Formula & Symmetry & Functional & Result \\
\hline
Sc4TiMnCu6 & No. 164 & PET-OMat-S (machine-learned potential) & conventional cell volume (12 atoms) 189.1 Å³; volume per atom 15.76 Å³ \\
Cd2HgZnSe4 & Amm2 & LDA & conventional cell volume 418.4 Å³; number of formula units Z 2; volume per atom 26.15 Å³ \\
MgCr2O4 & No. 36 & GGA-PBE & conventional cell volume 267.0 Å³; number of atoms in the cell 28 \\
TiTaW & No. 74 & r²SCAN & conventional cell volume 203.8 Å³; number of formula units Z 4 \\